{"compound": "ordered Au₃Ga₀.₅Al₁.₅", "space_group": "P2₁/m, monoclinic", "method": "DFT (r2SCAN)", "minimum Au–Al interatomic distance [Å]": 2.52, "minimum Au–Ga interatomic distance [Å]": 2.57}